| compound | symmetry | system | functional | remark | result |
|---|---|---|---|---|---|
| PtCuO$_2$ | Pmna | - | DFT-r2SCAN | - | vibrational entropy at 50 K 6.8 J/(mol K); vibrational entropy at 100 K 24.0 J/(mol K); vibrational entropy at 200 K 56.8 J/(mol K); vibrational entropy at 298 K 84.0 J/(mol K); vibrational entropy at 600 K 144.0 J/(mol K); vibrational entropy at 1000 K 192.8 J/(mol K) |
| ThLa$_3$N$_4$ | Cmmm | - | DFT-r2SCAN | - | energy above the ground-state hull 7 meV/atom; cohesive energy 6.24 eV atom⁻¹; Fermi-level density of states 0.20 per eV per atom; bare electronic specific heat coefficient γ 3.84 mJ/(mol K²); theoretical density 8.02 g/cm^3; formation energy E$_f$ calculated with spin–orbit coupling (SOC) -1.629 eV atom⁻¹ |
| In$_5$P$_3$Sb$_2$ | I$\bar{4}$m2 | - | DFT-PBEsol | - | lowest q = 0 optical phonon frequency ν$_{opt}$ (minus sign if imaginary) 33.40 cm-1; α$_V$/3 (300 K) 4.018 ppm/K; average Grüneisen parameter at 300 K 0.492; C$_p$(300 K) 234.1 J/(mol K); absolute entropy at 298.15 K 382.0 J/(mol K) |
| TiIr | Cmcm | on the lattice of VIr | PBEsol+DMFT | - | coefficient of the T-linear term in the electronic heat capacity 4.130 mJ/(mol K²) |
| AlNiP | - | slab model of the (110) surface, approximately 12 Å thick, indexed in the unit cell of the ordered structure | PBEsol+DMFT | - | coefficient of the T-linear term in the electronic heat capacity 1.680 mJ/(mol K²) |
| W2V2STe7 | P3m1 | -1% biaxial strain in the (0001) plane | PBEsol+DMFT | - | coefficient of the T-linear term in the electronic heat capacity 40.38 mJ/(mol K²) |
| Hf2TaNbGe2 | P-4m2 | - | PBEsol+DMFT | - | coefficient of the T-linear term in the electronic heat capacity 5.526 mJ/(mol K²) |
| NiAgZn5 | P4/mmm | - | PBEsol+DMFT | - | coefficient of the T-linear term in the electronic heat capacity 5.936 mJ/(mol K²) |
| InBa$_2$F$_7$ | P2$_1$/c | - | PET-MAD, harmonic, on a structure that the potential relaxed and DFT didn't | - | upper edge divided by lower edge of the lowest-frequency gap in the phonon spectrum computed with a machine-learning force field (1 without a gap) 1.03; MLIP zero-point energy E$_{ZPE}$ 40.9 meV/atom; harmonic lattice entropy at 298 K from ML force field phonons 289 J/(mol K) |
| Au$_3$Ca$_7$ | Pbca | - | DFT-r2SCAN | - | energy above the ground-state hull 0.0 meV/atom; cohesive energy 3.08 eV atom⁻¹; Fermi-level density of states 0.64 per eV per atom; bare electronic specific heat coefficient γ 15.0 mJ/(mol K²); theoretical density 4.63 g/cm^3; formation energy E$_f$ calculated with spin–orbit coupling (SOC) -0.604 eV atom⁻¹ |
| B$_6$As (boron subarsenide) | R$\bar{3}$m | - | r²SCAN+rVV10, harmonic | - | first phonon band gap edge ratio from r2SCAN (upper/lower, 1 when there is no gap) 1.04; r2SCAN-calculated energy of zero-point motion 121.4 meV/atom; r2SCAN vibrational entropy at 298 K 54.6 J/(mol K) |
| T′-lanthanum copper oxide (La2CuO4) | - | +3% (110) biaxial strain | PBEsol+DMFT | doubtful: the run may have ended in a false, metastable or unconverged electronic or spin state | coefficient of the T-linear term in the electronic heat capacity 2.163 mJ/(mol K²) |
| Na4Ga3Ge3O12Cl | P-43n | - | DFT-r2SCAN | - | heat capacity C$_v$ at 50 K 90 J/(mol K); heat capacity C$_v$ at 100 K 216 J/(mol K); heat capacity C$_v$ at 200 K 359 J/(mol K); heat capacity C$_v$ at 298 K 437 J/(mol K); heat capacity C$_v$ at 600 K 527 J/(mol K); heat capacity C$_v$ at 1000 K 557 J/(mol K) |
| Cs$_2$AsOF$_5$ | I4mm | - | DFT-r2SCAN | - | heat capacity C$_v$ at 50 K 73.8 J/(mol K); heat capacity C$_v$ at 100 K 109.8 J/(mol K); heat capacity C$_v$ at 200 K 160.2 J/(mol K); heat capacity C$_v$ at 298 K 186.3 J/(mol K); heat capacity C$_v$ at 600 K 212.4 J/(mol K); heat capacity C$_v$ at 1000 K 219.6 J/(mol K) |
| Y8GeP3Te4 | R-3m | - | r²SCAN+rVV10 | - | energy above the ground-state hull 9 meV/atom; cohesive energy 5.45 eV atom⁻¹; Fermi-level density of states 0.34 per eV per atom; bare electronic specific heat coefficient γ 12.8 mJ/(mol K²); theoretical density 5.52 g/cm^3; formation energy E$_f$ calculated with spin–orbit coupling (SOC) -1.725 eV atom⁻¹ |
| Al$_3$Ni$_2$Zr | P6/mmm | - | DFT-r2SCAN | - | energy above the ground-state hull 56 meV/atom; cohesive energy 4.92 eV atom⁻¹; Fermi-level density of states 0.39 per eV per atom; bare electronic specific heat coefficient γ 5.46 mJ/(mol K²); theoretical density 5.50 g/cm^3 |
| Ba5P2O2 | Ima2 | - | r²SCAN+rVV10 | - | vibrational entropy at 50 K 66.6 J/(mol K); vibrational entropy at 100 K 154.8 J/(mol K); vibrational entropy at 200 K 279.9 J/(mol K); vibrational entropy at 298 K 362.7 J/(mol K); vibrational entropy at 600 K 514.8 J/(mol K); vibrational entropy at 1000 K 629.1 J/(mol K) |
| GaIn$_2$Ag | P4/mmm | - | DFT-r2SCAN | - | energy above the ground-state hull 105 meV/atom; cohesive energy 2.57 eV atom⁻¹; Fermi-level density of states 0.34 per eV per atom; bare electronic specific heat coefficient γ 3.24 mJ/(mol K²); theoretical density 7.98 g/cm^3 |
| IrRh$_3$Nb$_{12}$ | Pmmm | - | DFT-r2SCAN | - | energy above the ground-state hull 0.0 meV/atom; cohesive energy 6.65 eV atom⁻¹; Fermi-level density of states 0.55 per eV per atom; bare electronic specific heat coefficient γ 20.8 mJ/(mol K²); theoretical density 9.83 g/cm^3; formation energy E$_f$ calculated with spin–orbit coupling (SOC) -0.362 eV atom⁻¹ |
| Ag$_3$Rh$_5$ | Pmm2 | constrained to the Co$_5$Ag$_3$ lattice | PBEsol+DMFT | - | coefficient of the T-linear term in the electronic heat capacity 28.624 mJ/(mol K²) |
| IrHf$_3$C | Cmcm | - | DFT-r2SCAN | - | energy above the ground-state hull 37 meV/atom; cohesive energy 7.66 eV atom⁻¹; Fermi-level density of states 0.75 per eV per atom; bare electronic specific heat coefficient γ 8.85 mJ/(mol K²); theoretical density 14.65 g/cm^3; formation energy E$_f$ calculated with spin–orbit coupling (SOC) -0.901 eV atom⁻¹ |
| Mn$_2$NbZr(110) | P4/mmm | 8.7 Å thick film | PBEsol+DMFT | - | coefficient of the T-linear term in the electronic heat capacity 27.096 mJ/(mol K²) |
| Al$_8$Ir$_2$Ti | Immm | - | DFT-r2SCAN | - | energy above the ground-state hull 24 meV/atom; cohesive energy 4.99 eV atom⁻¹; Fermi-level density of states 0.26 per eV per atom; bare electronic specific heat coefficient γ 6.7 mJ/(mol K²); theoretical density 6.38 g/cm^3; formation energy E$_f$ calculated with spin–orbit coupling (SOC) -0.648 eV atom⁻¹ |
| NiScSi | P$\bar{6}$2m | - | PBEsol+DMFT | - | coefficient of the T-linear term in the electronic heat capacity 2.673 mJ/(mol K²) |
| Mn$_5$B$_2$ | C2/c | - | PBEsol+DMFT | - | coefficient of the T-linear term in the electronic heat capacity 38.297 mJ/(mol K²) |
| NiPd$_3$Ir | Cm | - | PBEsol+DMFT | - | coefficient of the T-linear term in the electronic heat capacity 27.580 mJ/(mol K²) |
| Rh$_2$FeHf$_3$ | P4/mmm | +1.2% (001) biaxial strain | PBEsol+DMFT | - | coefficient of the T-linear term in the electronic heat capacity 23.076 mJ/(mol K²) |
| HfTiN2 | I41/amd | - | PBEsol+DMFT | - | coefficient of the T-linear term in the electronic heat capacity 4.216 mJ/(mol K²) |
| Au$_2$Ag$_2$Pd$_5$ | P$\bar{1}$ | - | DFT-r2SCAN | - | energy above the ground-state hull 9 meV/atom; cohesive energy 3.76 eV atom⁻¹; Fermi-level density of states 0.68 per eV per atom; bare electronic specific heat coefficient γ 14.49 mJ/(mol K²); theoretical density 13.2 g/cm^3; formation energy E$_f$ calculated with spin–orbit coupling (SOC) -0.088 eV atom⁻¹ |
| InPd$_4$La$_2$Si$_3$ | P$\bar{4}$m2 | - | DFT-r2SCAN | - | energy above the ground-state hull 38 meV/atom; cohesive energy 4.95 eV atom⁻¹; Fermi-level density of states 0.54 per eV per atom; bare electronic specific heat coefficient γ 12.8 mJ/(mol K²); theoretical density 7.74 g/cm^3 |
| LuRbSe$_2$ | R$\bar{3}$m | - | PET-OMAD-S (machine-learned potential) | - | lowest q = 0 optical phonon frequency ν$_{opt}$ (minus sign if imaginary) 73.31 cm-1; α$_V$/3 (300 K) 16.34 ppm/K; CTE perpendicular to c at 300 K 15.51 ppm/K; c-axis coefficient of thermal expansion (CTE) at 300 K 18.00 ppm/K; average Grüneisen parameter at 300 K 1.325; C$_p$(300 K) 99.20 J/(mol K) |
| Rh$_2$NpLi | P4/mmm | - | DFT-r2SCAN | - | energy above the ground-state hull 0.0 meV/atom; cohesive energy 4.73 eV atom⁻¹; Fermi-level density of states 0.62 per eV per atom; bare electronic specific heat coefficient γ 5.84 mJ/(mol K²); theoretical density 11.59 g/cm^3; formation energy E$_f$ calculated with spin–orbit coupling (SOC) -0.550 eV atom⁻¹ |